We ran r2SCAN+rVV10 on Sc₂SbTe in P6₃/mmc and found that its theoretical E_gap with SO coupling is 0.00 eV.

When VWCr in I4mm is calculated with r2SCAN, the theoretical E_gap with SO coupling is 0.00 eV.

We ran derived from HSE06 and from r2SCAN's bands fitted to HSE06's (with spin-orbit coupling) on K₃Sb₇O₉S₃ in P6₃ and found that its theoretical E_gap with SO coupling is 2.49 eV. Measurements on K3Sb7O9S3 (P63) find an optical gap of 2.29 eV (cetineite, single crystal, 298 K, optical absorption threshold).

When La₆Ge₃TeSe₂ in C2/m is calculated with r2SCAN+rVV10, the theoretical E_gap with SO coupling is 0.00 eV.

We ran r2SCAN on Y2AuGe2 in C2/m and found that its theoretical E_gap with SO coupling is 0.00 eV.

We ran r2SCAN+rVV10 on La6IrP2S3 in C2/m and found that its theoretical E_gap with SO coupling is 0.00 eV.

When WTe₃O₁₂ in P1̄ is calculated with r2SCANh, the theoretical E_gap with SO coupling is 3.48 eV, the crystallographic density Dx is 6.74 g/cm3 and the energy relative to the most stable decomposition products is 13 meV per atom.

We ran r2SCAN on TbAu₂Al₂ in P4/nmm (remark: 4f levels left out) and found that its theoretical E_gap with SO coupling is 0.00 eV.

When La₃Ta₂N₆ in I4/mmm is calculated with r2SCAN, the theoretical E_gap with SO coupling is 0.00 eV.

When ZrTiSbAs in P6̄m2 is calculated with r2SCAN, the theoretical E_gap with SO coupling is 0.00 eV.

When Ti₆AuSb₂ in P6̄2m is calculated with r2SCAN, the theoretical E_gap with SO coupling is 0.00 eV.

We ran r2SCAN on Ba₄Au₃Ge in Pmm2 and found that its theoretical E_gap with SO coupling is 0.00 eV.

When Ba₂Pt₈P in Amm2 is calculated with r2SCAN, the theoretical E_gap with SO coupling is 0.00 eV.

We ran r2SCAN's bands with HSE06's correction to the gap (with spin-orbit coupling) on Zn2SiSe4 in I-42m (temperature: 600, carriers: holes, doping: 19) and found that its theoretical E_gap with SO coupling is 3.21 eV.

When LaSnSe in I4/mmm is calculated with HSE06, the theoretical E_gap with SO coupling is 0.00 eV.

We ran HSE06 on Gd16MnSi7O40 in P1 and found that its theoretical E_gap with SO coupling is 2.88 eV.

When W₂Ir₉Pt in P4/mmm is calculated with r2SCAN, the theoretical E_gap with SO coupling is 0.00 eV.

We ran r2SCAN on Hf3Zn in Pm-3m and found that its theoretical E_gap with SO coupling is 0.00 eV.

We ran r2SCAN+rVV10 on Sr3Pd4Sb4 in Pmmm and found that its theoretical E_gap with SO coupling is 0.00 eV.

When WAs₂ (tungsten diarsenide) in C2/m is calculated with HSE06, the theoretical E_gap with SO coupling is 0.00 eV.

When BaIrSb₂ in R3̄m is calculated with r2SCAN+rVV10, the theoretical E_gap with SO coupling is 0.00 eV.

When La₃TeO₇ in Cmcm is calculated with HSE06, the theoretical E_gap with SO coupling is 0.00 eV.

When PdNTe in P2₁/c is calculated with HSE06, the theoretical E_gap with SO coupling is 0.00 eV.

When La2IrAu in P21/m is calculated with r2SCAN, the theoretical E_gap with SO coupling is 0.00 eV.

We ran r2SCAN on AcCmZr₂O₇ in Imma and found that its theoretical E_gap with SO coupling is 3.20 eV.

When Ta₂Cr₄Si₅ in Ibam is calculated with r2SCAN, the theoretical E_gap with SO coupling is 0.00 eV.

We ran r2SCAN on Sr₂Pt₄Zn₅ in Fmmm and found that its theoretical E_gap with SO coupling is 0.00 eV.

When the random-alloy phase of Ba₀.₇₄₃Pb₀.₂₅₇Te in Fm3̄m is calculated with HSE06, the theoretical E_gap with SO coupling is 2.30 eV and the theoretical band-gap bowing is 2.61 eV.

We ran r2SCAN on Ba₃Ag₄Au₄ in Immm and found that its theoretical E_gap with SO coupling is 0.00 eV.

When SrBi₁₅Ti₁₂O₄₈ in P1 is calculated with HSE06, the theoretical E_gap with SO coupling is 0.78 eV.

When LaScSb in I4/mmm is calculated with r2SCAN+rVV10, the theoretical E_gap with SO coupling is 0.00 eV.

We ran HSE06 on Pt₂GaSb in P6̄m2 and found that its theoretical E_gap with SO coupling is 0.00 eV.